Simulation summary

DFT-HSE06 predicts that orthorhombic Ba2SiS4 (Pnma, No. 62) has an electronic permittivity of 4.64, a refractive index of 2.15, a birefringence of 0.054, a reflectance below the gap of 0.134 and an electronic polarisability of 23.7 Å³ per formula unit.
DFT-r2SCAN gives hexagonal Zr6RuSb2 (P-62m, No. 189) a resistivity at 300 K (a) of 240 μΩ cm and a resistivity at 300 K (c) of 64 μΩ cm.
HSE06 + spin-orbit coupling gives GaSb/In0.625Al0.375As0.75Sb0.25 on GaSb(001) an electron barrier from the first layer into the second of -0.363 eV, a hole barrier from the first layer into the second of 0.450 eV, a calculated first layer's gap of 0.589 eV and a calculated second layer's gap of 0.676 eV.
DFT-r2SCAN gives orthorhombic SrAg2BSe4 (I222, No. 23) an interband ε2 (3 eV) of 3.5 and an interband ε2 (5 eV) of 6.2.
DFT-r2SCAN gives orthorhombic Tb2ReC2 (Pnma, No. 62) a formation energy of -0.56 eV per atom.
DFT-r2SCAN gives tetragonal CaTcO4 (I41/a, No. 88) a nearest neighbours (Tc–O) of 1.77 Å and a nearest neighbours (Ca–O) of 2.41 Å.
r²SCAN+U gives monoclinic LaBi3Cr4O12 (Pm, No. 6) an electron density of states mass of 1.9 m_e, an effective density of conduction states at 300 K of 6.7e+19 per cm³, a distance to the next conduction band of its spin of 0.00 eV, a hole mass of 1.9 m_e, a hole density of states mass of 2.4 m_e and an effective density of valence states at 300 K of 9.3e+19 per cm³.
DFT-r2SCAN predicts that orthorhombic CoRh6Ga5 (Immm, No. 71) has an electrons per atom (filled shells, Co 3d) of 7.6, a band centre from the Fermi level (filled shells, Co 3d) of -2.47 eV, an electrons per atom (filled shells, Rh 4d) of 8.4, a band centre from the Fermi level (filled shells, Rh 4d) of -3.03 eV, an electrons per atom (filled shells, Ga 4s) of 1.0 and a band centre from the Fermi level (filled shells, Ga 4s) of -8.03 eV.
DFT-r2SCAN predicts that the rhombohedral Y2Pt6Si(0001) surface (R-3m, No. 166) (t_film = 5.8 Å) has a surface energy of 1.05 J/m².
DFT-r2SCAN gives LuScO2 (R-3m) a shear modulus of 60 GPa and a Young's modulus of 157 GPa.
DFT-r2SCAN predicts that tetragonal Y2NiIr3Si4 (P-4m2, No. 115) has a states at the Fermi level of 0.48 per eV per atom.
r²SCAN+rVV10 gives tetragonal SrAg2Sb2 (P4/nmm, No. 129) a field gradient Vzz (Sr) of 2.24 ×10²¹ V/m², a field gradient's asymmetry (Sr) of 0.00, a quadrupole coupling size (Sr) of 16.5 MHz and a highest NQR line (Sr) of 2.75 MHz.
DFT-r2SCAN gives monoclinic K3ScCr2Se6 (C2/m, No. 12) an electron density of states mass of 2.5 m_e, an effective density of conduction states at 300 K of 9.8e+19 per cm³, a distance to the next conduction band of its spin of 0.10 eV, a distance to the conduction bottom of the other spin of 0.51 eV, a hole mass of 1.3 m_e and a hole density of states mass of 1.4 m_e.
r²SCAN+rVV10 gives CsRbTlSb (Imm2) a mean Bader basin volume (Cs) of 40.0 Å³, a mean Bader basin volume (Rb) of 32.0 Å³, a mean Bader basin volume (Tl) of 43.0 Å³ and a mean Bader basin volume (Sb) of 53.2 Å³.
DFT-PBEsol predicts that the tetragonal W2IrRh(100) surface (I4/mmm, No. 139) (t_film = 9.7 Å) has a surface energy of 3.66 J/m².
r²SCAN+rVV10 predicts that rhombohedral B3N3Cl6 (R3, No. 146) has a mean Bader basin volume (B) of 2.3 Å³, a mean Bader basin volume (N) of 14.5 Å³ and a mean Bader basin volume (Cl) of 27.9 Å³.
DFT-r2SCAN gives cubic RhPt3 (Pm-3m, No. 221) ((001) plane strained biaxially by +1.2%) a volume of 15.0 Å³ per atom.
DFT-r2SCAN gives monoclinic NiAsS (P21/c, No. 14) a resistivity times mean free path along worst axis of 49.3 ×10⁻¹⁶ Ω m².
r²SCAN+rVV10 with HSE06 band edges gives S vacancy in Ta2Sb2S7 (Imm2) (site 4d at 0 0.31 0.18, in the growth that favours it most) (remark: further charges may be stable) a formation energy with Fermi level in mid gap of 0.08 eV.
DFT-PBEsol gives the rhombohedral Sc4Ru2PdGa(11-20) surface (R-3m, No. 166) (t_film = 4.5 Å) a work function of 3.41 eV.
DFT-r2SCAN gives cubic ScFeZn4 (F-43m, No. 216) a formation energy of -0.16 eV per atom.
DFT-r2SCAN gives orthorhombic In2TiO5 (Cmcm, No. 63) a bulk over shear modulus of 3.10, a longitudinal sound speed of 6.61 km/s, a transverse sound speed of 3.14 km/s, a mean sound speed of 3.53 km/s, a Debye temperature of 444 K and a minimum lattice thermal conductivity of 1.3 W/(m K).
DFT-r2SCAN gives tetragonal CaCoGa (P4/nmm, No. 129) a plasma frequency of 2.84 eV, a rms Fermi velocity of 3.61 ×10⁵ m/s, a resistivity times mean free path of 23.3 ×10⁻¹⁶ Ω m², a lowest plasma frequency of 1.23 eV, a highest plasma frequency of 3.36 eV and a resistivity times mean free path along best axis of 16.7 ×10⁻¹⁶ Ω m².
PET-OMAD-S (machine-learned potential) gives monoclinic Mg6Pd8PbAs (P2/m, No. 10) a bulk modulus of 105 GPa.
DFT-r2SCAN predicts that tetragonal Ca2Ag4Zn3In (P-4m2, No. 115) has an interband ε2 (0.5 eV) of 153, an interband ε2 (0.75 eV) of 51, an interband ε2 (1 eV) of 28, an interband ε2 (1.25 eV) of 22, an interband ε2 (1.5 eV) of 21 and an interband ε2 (2 eV) of 7.3.
DFT-HSE06 gives the Ni 2p3/2 core level of La2NiO4 (I4/mmm) a binding energy from the valence band top of 851.19 eV.
DFT-HSE06 gives the monoclinic AgInW2O8(010) surface (P2/c, No. 13) (top layer 4 O, then AgIn, from the bulk band edges) a surface ionization energy of 7.10 eV.
DFT-r2SCAN predicts that monoclinic InHfF5 (P21/c, No. 14) has a volume of 15.0 Å³ per atom.
r²SCAN+U predicts that rhombohedral Mg2FePtO6 (R3, No. 146) has a states at the Fermi level per eV per atom of its element (Fe 3d) of 0.24, a states at the Fermi level per eV per atom of its element (Pt 5d) of 0.93 and a states at the Fermi level per eV per atom of its element (O 2p) of 0.39.
r²SCAN+U predicts that monoclinic Ca2NiRhO6 (C2/m, No. 12) has an energy above hull of 47 meV/atom and a density of 4.99 g/cm³.
DFT-HSE06 gives tetragonal NaInTe2 (I4/mcm, No. 140) an electronic permittivity of 8.00, a refractive index of 2.83, a birefringence of 0.464, a reflectance below the gap of 0.228 and an electronic polarisability of 20.6 Å³ per formula unit.
DFT-PBEsol gives hexagonal TiMoC2 (P63/mmc, No. 194) a shear modulus of 222 GPa and a Young's modulus of 541 GPa.